DFT results

- MgTiN$_2$ in R$\bar{3}$m, #166: DD-r²SCANH offset of the lowest direct gap above the band gap computed with DD-r²SCANH 1.15 eV